First-principles data

Calculations on Sn₂Ag (No. 166) with r2SCAN+rVV10 yield a unit cell volume (hexagonal axes) of 224.5 Å³ and a number of formula units Z of 3.
Calculations on Bi₂Se₃ (No. 11) with GFN1-xTB (tight binding) yield a unit-cell volume (10 atoms) of 276.7 Å³ and a volume per atom of 27.67 Å³.
With PBE, we obtain for fcc MoH a conventional cell volume (8 atoms) of 70.56 Å³.
With HISS, we obtain for TiBaH₄ (No. 166) a unit cell volume (hexagonal axes, 18 atoms) of 208.5 Å³.